DFT results

WMoS3Se in P3m1 was studied in DFT (LDA), where its unit cell volume equals 106.0 Å³, its number of atoms in the cell equals 6 and its volume per atom equals 17.66 Å³.

CFeO₄Tl in P6₃/m, No. 176 was studied in r²SCAN+U, where its unit cell volume (Z = 6) equals 619.1 Å³.

Within vdW-DF-cx, AgCl₅Li₄ in I4/mmm, No. 139 is found to have a unit cell volume of 358.6 Å³ and a number of atoms in the cell of 20.

Within r²SCAN+D4, CuI₂ in C2/m, No. 12 is found to have a unit cell volume of 411.0 Å³ and a number of atoms in the cell of 12.

Within DFT-r2SCAN, CaSe₅Y₄ in R3̄m, No. 166 is found to have a unit cell volume (hexagonal axes, Z = 3) of 728.4 Å³.

MnPd₅ in Cmmm, No. 65 was studied in DFT-r2SCAN, where its unit cell volume equals 178.9 Å³ and its number of formula units Z equals 2.

GeHfO₈Ti₂ in Pmm2, No. 25 was studied in MACE-MPA-0+D3(BJ) (machine-learned potential), where its unit cell volume equals 139.3 Å³ and its number of atoms in the cell equals 12.

As₂CoCs₂ in Amm2, No. 38 was studied in r²SCAN+rVV10, where its unit cell volume (20 atoms) equals 627.8 Å³ and its volume per atom equals 31.39 Å³.

Within DFT-r2SCAN, BMgNi₂O₅ in P2/m, No. 10 is found to have a unit cell volume of 163.3 Å³, a number of atoms in the cell of 18 and a volume per atom of 9.070 Å³.

Zr4BN3 in R-3m was studied in DFT-r2SCAN, where its unit cell volume (hexagonal axes, Z = 3) equals 305.0 Å³.

Within rVV10, C6F4I2 in P21/c is found to have a unit cell volume (Z = 2) of 412.7 Å³.

Within DFT-r2SCAN, Sr3Pd4In4 in Immm is found to have a unit cell volume of 526.5 Å³ and a number of formula units Z of 2.

Al₂CuHgO₄ in P6̄m2, No. 187 was studied in SevenNet-l3i5 (machine-learned potential), where its unit cell volume equals 92.92 Å³ and its number of atoms in the cell equals 8.

Al₃O₇V in R3m, No. 160 was studied in DFT-r2SCAN, where its unit cell volume (hexagonal axes, Z = 3) equals 360.7 Å³.

Ir2InSn in P4/mmm was studied in PET-OMAD-S (machine-learned potential), where its unit cell volume equals 66.87 Å³ and its number of atoms in the cell equals 4.

Within r²SCAN+rVV10, Ba₂Bi₃Li₃Sr in P6₃/mcm, No. 193 is found to have a unit cell volume of 571.5 Å³ and a number of formula units Z of 2.